Computed values

formula; space group; system; method; remark; result
C16H6O8Pb2; C2/m; substitutional F impurity at the O site (F_O), 8j site at (0.2, 0.19, 0.79); r²SCAN+rVV10 with HSE06 band edges; -; "number of singly occupied orbitals in the +1 charge state 0.00; number of singly occupied orbitals in the 0 charge state 1; number of singly occupied orbitals in the -1 charge state 0.00"
ZnInGeAs3; Cm; Zn vacancy; r²SCAN+rVV10 with HSE06 band edges; further charges may be stable; "number of singly occupied orbitals in the -1 charge state 1; number of singly occupied orbitals in the -2 charge state 0.00"
ordered Mg0.25Cd0.75Te; I-42m; Cd-on-Te antisite (Cd_Te); r²SCAN+rVV10 with HSE06 band edges; further charges may be stable; "number of singly occupied orbitals in the +2 charge state 0.00; number of singly occupied orbitals in the 0 charge state 0.00; number of singly occupied orbitals in the -1 charge state 1"
wurtzite cadmium selenide; -; Cd self-interstitial (Cd_i); r²SCAN+rVV10 with HSE06 band edges; further charges may be stable; "number of singly occupied orbitals in the +2 charge state 0.00; number of singly occupied orbitals in the +1 charge state 1; number of singly occupied orbitals in the 0 charge state 0.00"
GaLiK2F6; Fm-3m; substitutional Mg impurity at the Li site (Mg_Li); r²SCAN with HSE06 band edges; further charges may be stable; "number of singly occupied orbitals in the +1 charge state 0.00; number of singly occupied orbitals in the 0 charge state 1"
corundum-type In2O3; R-3c; N on O's site; r²SCAN with HSE06 band edges; -; "number of singly occupied orbitals in the +3 charge state 2; number of singly occupied orbitals in the +2 charge state 1; number of singly occupied orbitals in the +1 charge state 0.00; number of singly occupied orbitals in the 0 charge state 1; number of singly occupied orbitals in the -1 charge state 0.00"
Ga2BiS4; P4/nnc; substitutional N impurity at the S site (N_S); r²SCAN with HSE06 band edges; -; "number of singly occupied orbitals in the +1 charge state 0.00; number of singly occupied orbitals in the 0 charge state 1; number of singly occupied orbitals in the -1 charge state 0.00"
Ba2Nb2O7; Cmc21; K on Ba's site, site 4a at 0 0.05 0; r²SCAN with HSE06 band edges; -; "number of singly occupied orbitals in the +1 charge state 0.00; number of singly occupied orbitals in the 0 charge state 1; number of singly occupied orbitals in the -1 charge state 0.00"
HfTiO4; P2/c; Cr on Hf's site; r²SCAN with HSE06 band edges; further charges may be stable; "number of singly occupied orbitals in the +2 charge state 0.00; number of singly occupied orbitals in the +1 charge state 1; number of singly occupied orbitals in the 0 charge state 2; number of singly occupied orbitals in the -1 charge state 3; number of singly occupied orbitals in the -2 charge state 4"
In2ZnSe2S2; P1; In-site vacancy (V_In), Wyckoff position 1a (0.5, 0.49, 0.0); r²SCAN+rVV10 with HSE06 band edges; -; "number of singly occupied orbitals in the +3 charge state 0.00; number of singly occupied orbitals in the +2 charge state 1; number of singly occupied orbitals in the +1 charge state 0.00; number of singly occupied orbitals in the -1 charge state 0.00; number of singly occupied orbitals in the -2 charge state 1; number of singly occupied orbitals in the -3 charge state 0.00"
scheelite calcium tungstate; -; O self-interstitial (O_i); r²SCAN with HSE06 band edges; further charges may be stable; "number of singly occupied orbitals in the +1 charge state 1; number of singly occupied orbitals in the 0 charge state 0.00; number of singly occupied orbitals in the -1 charge state 1; number of singly occupied orbitals in the -2 charge state 0.00"
PdSe2O5; C2/c; substitutional Cl impurity at the O site (Cl_O), Wyckoff position 8f (0.13, 0.23, 0.13); r²SCAN+rVV10 with HSE06 band edges; -; "number of singly occupied orbitals in the +1 charge state 0.00; number of singly occupied orbitals in the 0 charge state 1; number of singly occupied orbitals in the -1 charge state 0.00"
Ag2CdSnSeS3; Cm; N on S's site, site 2a at 0.86 0 0.72; r²SCAN+rVV10 with HSE06 band edges; -; "number of singly occupied orbitals in the 0 charge state 1; number of singly occupied orbitals in the -1 charge state 0.00"
C; Fd-3m; interstitial Mg; r²SCAN with HSE06 band edges; further charges may be stable; "number of singly occupied orbitals in the +2 charge state 0.00; number of singly occupied orbitals in the +1 charge state 1; number of singly occupied orbitals in the 0 charge state 0.00"
monoclinic TaBiBa2O6; -; substitutional La impurity at the Ba site (La_Ba); r²SCAN with HSE06 band edges; The perfect crystal gains by a distortion that a defect or a carrier set off in another calculation, so it is probably unstable at 0 K, and these numbers are for the undistorted form; "number of singly occupied orbitals in the +1 charge state 0.00; number of singly occupied orbitals in the 0 charge state 1; number of singly occupied orbitals in the -1 charge state 0.00"
ScCuS2; P3m1; Cu-on-Sc antisite (Cu_Sc); r²SCAN with HSE06 band edges; further charges may be stable; "number of singly occupied orbitals in the -1 charge state 1; number of singly occupied orbitals in the -2 charge state 0.00"
Y2Mo3O12; P-421m; interstitial O; r²SCAN with HSE06 band edges; -; "number of singly occupied orbitals in the +2 charge state 0.00; number of singly occupied orbitals in the +1 charge state 1; number of singly occupied orbitals in the 0 charge state 0.00; number of singly occupied orbitals in the -1 charge state 1; number of singly occupied orbitals in the -2 charge state 0.00"
DyTlSe2; R-3m; Se-site vacancy (V_Se); r²SCAN+rVV10 with HSE06 band edges; further charges may be stable; "number of singly occupied orbitals in the +2 charge state 0.00; number of singly occupied orbitals in the +1 charge state 1; number of singly occupied orbitals in the 0 charge state 0.00"
RbZnH2Se2O6Cl; P2/c; Rb-site vacancy (V_Rb); r²SCAN with HSE06 band edges; further charges may be stable; "number of singly occupied orbitals in the 0 charge state 1; number of singly occupied orbitals in the -1 charge state 0.00"
CuC3NH4I; P-1; S on N's site; r²SCAN+rVV10 with HSE06 band edges; -; "number of singly occupied orbitals in the +1 charge state 0.00; number of singly occupied orbitals in the 0 charge state 1; number of singly occupied orbitals in the -1 charge state 0.00"
AlGeO3; P-31m; C on O's site; r²SCAN with HSE06 band edges; -; "number of singly occupied orbitals in the +4 charge state 0.00; number of singly occupied orbitals in the +2 charge state 0.00; number of singly occupied orbitals in the +1 charge state 1; number of singly occupied orbitals in the 0 charge state 2; number of singly occupied orbitals in the -1 charge state 1; number of singly occupied orbitals in the -2 charge state 0.00"
clinopyroxene ZnSiO3; C2/c; N on O's site, site 8f at 0.14 0.47 0.47; r²SCAN with HSE06 band edges; -; "number of singly occupied orbitals in the +1 charge state 2; number of singly occupied orbitals in the 0 charge state 1; number of singly occupied orbitals in the -1 charge state 0.00"
ZnWO4; P2/c; Zn vacancy; r²SCAN with HSE06 band edges; -; "number of singly occupied orbitals in the +3 charge state 1; number of singly occupied orbitals in the +2 charge state 2; number of singly occupied orbitals in the -2 charge state 0.00"
Sr2OCN2; R-3m; substitutional Mn impurity at the Sr site (Mn_Sr); r²SCAN with HSE06 band edges; -; "number of singly occupied orbitals in the +2 charge state 3; number of singly occupied orbitals in the +1 charge state 4; number of singly occupied orbitals in the 0 charge state 5; number of singly occupied orbitals in the -1 charge state 4; number of singly occupied orbitals in the -3 charge state 4"